Formula & Symmetry & System & Functional & Remark & Result & measured \\
\hline
KDyS₂ & R3̄m, rhombohedral & Dy interstitial (Dyᵢ) & HSE & 4f levels left out & transition level ε(+2/+1) measured from the VBM 2.67 eV; transition level ε(+2/+1) measured down from the CBM 0.54 eV & - \\
Zr₂NiAs₂ & P6₃/mmc, hexagonal & conduction-band electrons & r2SCAN + SOC & The undoped crystal's own electrons and holes change the coefficient by 10 μV/K or more up to 10²¹ per cm³ at 300 K, up to 10²¹ at 600 K and up to 10²¹ at 900 K, and the second set's often at heavier doping and lower temperature too. Those values hang on the overlap, and on giving electrons and holes the same relaxation time. r2SCAN can close a real gap. HSE06 gives these bands no gap & peak thermoelectric power factor per relaxation time at 600 K 21 ×10¹⁰ W/(m K² s); peak thermoelectric power factor per relaxation time at 900 K 33 ×10¹⁰ W/(m K² s) & - \\
SrMn₂N₃ & Cmcm, orthorhombic & (010) in-plane biaxial strain of -2.25% & PBEsol+DMFT & - & computed band gap 0.00 eV & - \\
CuNi₂Se₃ & P2₁/m, monoclinic & - & r2SCAN+rVV10 & - & magnetic moment per atom 0.00 μ_B/atom & - \\
HfRhAs & F-43m & on the lattice of TiRhAs & r²SCAN & - & computed smallest direct gap 1.448 eV & - \\
ordered AlSb₀.₇₅As₀.₂₅ & R3̄m, rhombohedral & under 6 GPa pressure & r²SCAN & - & wavenumber of the lowest-lying optical phonon at the Brillouin zone centre (negative if imaginary) 68.94 cm^-1 & - \\
Na₂BeB₂O₅ & C2/c, monoclinic & Be-on-B antisite (Be_B) & r2SCAN with HSE06 band edges & further charges may be stable & PL band width W(300 K) for electron capture by the 0 state 0.92 eV & - \\
CaFeSi₂O₆ & C2/c, monoclinic & - & r²SCAN & - & maximum local moment m_max 3.45 μB; min(E_non-FM) − EFM -2 meV per magnetic atom & - \\
rock salt lithium fluoride & - & (110) biaxial strain, ε∥ = +1.6%, ε⊥ = 0 & HSE & - & computed band gap 11.14 eV & unstrained LiF (Fm-3m): band gap 13.7 eV (single crystal, optical absorption) \\
V₂Cl₃F & C2/m, monoclinic & - & r2SCAN+U+rVV10 & - & maximum spin moment within an atomic sphere 2.26 μB & - \\
baddeleyite-type hafnium dioxide & - & vacancy-F pair (V_O–F_O) & HSE & - & transition level ε(0/-1) measured from the VBM 5.37 eV; transition level ε(0/-1) measured down from the CBM 0.32 eV; transition level ε(-1/-2) measured from the VBM 5.59 eV; transition level ε(-1/-2) measured down from the CBM 0.10 eV & - \\
Cs₂BrF & P4/nmm, tetragonal & - & r2SCAN+rVV10 & - & NN Cs–F separation 2.69 Å; NN Cs–Br separation 3.68 Å & - \\